First-principles data

Crystal & Symmetry & Theory & Unit cell volume [Å³] & Number of formula units Z \\
\hline
GdAs & Fm-3m & LAK & 212.7 & 4 \\